Calculated properties

At the DFT-HSE06 level, tetragonal Al2CS in I-42d shows a unit-cell volume of 242.8 Å³, a number of atoms in the cell of 16 and a volume per atom of 15.17 Å³. At the r2SCAN+rVV10 level, orthorhombic magnesium tungsten phosphide (Mg3WP4) in Pca21 shows a unit-cell volume of 1213 Å³, a number of atoms in the cell of 64 and a volume per atom of 18.95 Å³. At the rev-vdW-DF2 level, TlSe-type thallium indium diselenide shows a unit-cell volume (Z = 4) of 461.5 Å³. At the DFT-PBE level, tetragonal ordered Sc0.5Al0.5N in P4/mmm shows a unit-cell volume (4 atoms) of 40.82 Å³. At the DFT-r2SCAN level, monoclinic tin gallium sulfide (SnGa4S7) in Pc shows a unit-cell volume (Z = 2) of 562.5 Å³. At the DFT (LDA) level, tetragonal Ba-Sn compound BaSn2 in I41/amd shows a unit-cell volume of 404.4 Å³ and a number of atoms in the cell of 12. According to DFT-r2SCAN, tetragonal CsKH2Cl4 in I422 has a unit-cell volume of 438.0 Å³ and a number of atoms in the cell of 16. According to DFT-r2SCAN, orthorhombic Rb3Al2(NO2)F10 in Pmm2 has a unit-cell volume of 281.5 Å³, a number of formula units Z of 1 and a volume per atom of 15.64 Å³. At the MACE-MPA-0 (machine-learned potential) level, Pt2In3Ga in P-4m2 shows a unit-cell volume of 129.9 Å³ and a number of formula units Z of 1. According to r2SCAN+rVV10, trigonal In4Ga8O15(AsO4)2 in P321 has a unit-cell volume of 414.4 Å³, a number of atoms in the cell of 37 and a volume per atom of 11.20 Å³. According to DFT-r2SCAN, hexagonal Hf3C2P in P63/mmc has a unit-cell volume of 170.9 Å³ and a number of formula units Z of 2. According to DFT-PBE, tetragonal potassium azide in I4/mcm has a unit-cell volume of 279.5 Å³ and a number of atoms in the cell of 16.